Calculated properties

Compound & Symmetry & Method & Result \\
\hline
InGaTe3 & P63/mmc & DFT (PBE) & cell volume V 332.4 Å³; number of formula units Z 2 \\
tetragonal ordered PbTe$_{0.5}$S$_{0.5}$ & P4/mmm, No. 123 & DFT-LDA & conventional cell volume 114.4 Å³; number of atoms in the cell 4 \\
tetragonal ordered CdS$_{0.6}$Se$_{0.4}$ & I$\bar{4}$m2, No. 119 & DFT (PBEsol) & volume of the unit cell 520.3 Å³; number of atoms in the cell 20; volume per atom 26.02 Å³ \\
La6N5F & C2/c & r2SCAN meta-GGA & unit-cell volume (Z = 4) 885.1 Å³ \\
tetragonal ordered TaW$_{0.2}$Mo$_{0.8}$ & P4/mmm, No. 123 & SevenNet-l3i5 (machine-learned potential) & unit cell volume 169.5 Å³; number of atoms in the cell 10; volume per atom 16.95 Å³ \\
rhombohedral H2 Hf1 Te1 & R3m, No. 160 & PET-MAD-S 1.6 (machine-learned potential) & unit cell volume (hexagonal axes) 169.2 Å³; number of formula units Z 3 \\
Mn5Ni6Si & Immm & DFT (PBEsol) & volume of the unit cell (24 atoms) 275.5 Å³ \\
rhombohedral Hf-V-Os compound Hf$_{2}$V$_{3}$Os & R$\bar{3}$m, No. 166 & DFT (PBEsol) & cell volume (hexagonal axes) 285.6 Å³; number of atoms in the cell 18 \\
Cr3Si-type Nb$_{3}$Si & - & PET-OMAD-S (machine-learned potential) & conventional cell volume 129.7 Å³; number of atoms in the cell 8 \\
Li2Tl2NpTe4 & C2/m & r2SCAN+rVV10 & unit cell volume 553.3 Å³; number of formula units Z 2; volume per atom 30.74 Å³ \\
tetragonal Nb-Co-Al compound NbCo$_{2}$Al & P4/mmm, No. 123 & DFT (PBE) & unit cell volume 51.68 Å³; number of formula units Z 1; volume per atom 12.92 Å³ \\
tetragonal tin mercury selenide SnHgSe$_{2}$ & I$\bar{4}$2d, No. 122 & DFT-LDA & cell volume V 518.9 Å³; number of atoms in the cell 16 \\